Simulation summary

SrCa3Mg4 (space group P4/mmm) by mBEEF => conventional cell volume (8 atoms) 261.7 Å³
FePtNi2N (space group P4/mmm) by r²SCAN (remark: not the ground state; doubtful) => unit cell volume (Z = 1) 55.13 Å³
MgAu2F8 (space group C2/m) by r2SCAN+rVV10 => unit cell volume 295.2 Å³, number of formula units Z 2
AlVSeS3 (space group P21) by r2SCAN+rVV10 => unit cell volume 303.2 Å³, number of formula units Z 2
SbONCl8 (space group P1) by r2SCAN+D4 => volume of the conventional unit cell 302.9 Å³, number of atoms in the cell 11
PuCu4Ga (space group Cmmm) by r²SCAN => volume of the unit cell 184.0 Å³, number of atoms in the cell 12
Li2Ga2SSe3 (space group C2) by HSE06 => unit-cell volume 359.5 Å³, number of formula units Z 2, volume per atom 22.47 Å³
Rb2ZnSiS4 (space group I-42m) by r2SCAN+rVV10 => unit-cell volume (Z = 2) 385.8 Å³